First-principles data

Task: estimate the DFT-PBE result for TbSmNi17 in R3m, No. 160.
Answer: unit cell volume (hexagonal axes) 716.5 Å³ and number of atoms in the cell 57

Task: estimate the DFT (r2SCAN) result for InGaNAs in R3m, No. 160.
Answer: conventional cell volume (hexagonal axes, 12 atoms) 229.2 Å³

Q: What does DFT (r2SCAN) give for Zr2N in P42/mnm, No. 136?
A: The unit-cell volume is 96.84 Å³, the number of formula units Z is 2 and the volume per atom is 16.14 Å³.

Q: What does DFT (r2SCAN) give for Li3CaLa2Tl3 in Amm2, No. 38?
A: The cell volume is 490.0 Å³ and the number of formula units Z is 2.

Task: estimate the MACE-MPA-0 (machine-learned potential) result for NaLiNbO2 in P3m1, No. 156.
Answer: unit-cell volume 66.52 Å³ and number of formula units Z 1

Task: estimate the DFT (r2SCAN) result for LiPdCd in P3m1, No. 156.
Answer: cell volume V 47.49 Å³ and number of formula units Z 1

Q: What does DFT-PBEsol give for Co3FePdNi3 in P4mm, No. 99?
A: The cell volume (Z = 1) is 88.97 Å³.

Task: estimate the r2SCAN+rVV10 result for Co2OF3 in P-3m1, No. 164.
Answer: unit cell volume 135.7 Å³ and number of formula units Z 2

Task: estimate the DFT-PBE result for MgCo4Ge6 in I-42m, No. 121.
Answer: unit cell volume 330.9 Å³ and number of formula units Z 2

Q: What does DFT-PBEsol give for rock-salt TiC in Fm-3m?
A: The volume of the conventional unit cell is 79.14 Å³ and the number of formula units Z is 4.

Q: What does DFT (r2SCAN) give for AuAg in Pmma, No. 51?
A: The conventional cell volume is 69.68 Å³, the number of formula units Z is 2 and the volume per atom is 17.42 Å³.

Q: What does DFT (r2SCAN) give for reidite (ZrSiO4) in I41/a?
A: The volume of the unit cell (Z = 4) is 236.4 Å³ and the volume per atom is 9.850 Å³.

Q: What does r2SCAN+rVV10 give for Mg2SnS4 in Pnma, No. 62?
A: The volume of the unit cell is 604.5 Å³, the number of formula units Z is 4 and the volume per atom is 21.59 Å³.

Q: What does DFT (r2SCAN) give for YAlSi2 in P-3m1, No. 164?
A: The cell volume is 157.4 Å³ and the number of atoms in the cell is 8.

Q: What does DFT (r2SCAN) give for Na2LiScCl6 in Fm-3m, No. 225?
A: The volume of the unit cell (40 atoms) is 964.0 Å³.

Task: estimate the PBE+D3 result for Na2S3 in Cmc21.
Answer: unit-cell volume (20 atoms) 418.9 Å³ and volume per atom 20.94 Å³